Compound & Symmetry & Theory & Remark & Net magnetic moment [μB/formula unit] \\
\hline
Pt5Pd2Fe & I4/mmm, no. 139 & DFT-r2SCAN & - & 5.96 \\
Al2Co4FeZr & I4_1/amd, no. 141 & DFT-r2SCAN & - & 6.0 \\
Mg2B & Pnma, no. 62 & DFT-PBEsol & - & 0.00 \\
Zn(OH)2·2H2O & C2, no. 5 & r²SCAN+rVV10 & - & 0.00 \\
La2Tm3Ru2 & P-1 & DFT-r2SCAN & 4f moments left out & 0.00 \\
SnCoNa2I6 & R3, no. 146 & DFT-r2SCAN & another spin order may be lower & 3.0 \\
In4NiCa & Cmcm, no. 63 & DFT-PBE & - & 0.00 \\
Ni2GaAlS5 & P63mc & r²SCAN+rVV10 & - & 0.00 \\
KInTe2 & I4/mcm & DFT-r2SCAN & - & 0.00 \\
NpNiBaS3 & Cmcm, no. 63 & DFT-r2SCAN & - & 3.0 \\
Nb12Ba4O19 & Pmmm, no. 47 & DFT-r2SCAN & - & 0.00 \\
Ca27(SO)(O2)26 & I4mm & DFT-r2SCAN & - & 0.00 \\
Fe6SnGe & P4/mmm & DFT-PBEsol & - & 12.66 \\
MnTe2 & Cmce, no. 64 & DFT (LDA) & another spin order may be lower & 2.23 \\
BiRaO2Br & Cmcm, no. 63 & r²SCAN+rVV10 & - & 0.00 \\
NiCo2Y & R-3m, no. 166 & DFT-r2SCAN & - & 0.00 \\